Simulation summary

1. LaO6SbSn (P-31m): r²SCAN cell volume V (Z = 2) 260.9 Å³, volume per atom 14.50 Å³
2. ordered In0.75Ga0.25P0.25As0.75 (P3m1): r²SCAN cell volume V (8 atoms) 210.9 Å³
3. GaN (P63/mmc): rev-vdW-DF2 cell volume V 63.24 Å³, number of atoms in the cell 4
4. Ag2AsCl6K (R-3): WC cell volume V (hexagonal axes, Z = 3) 845.4 Å³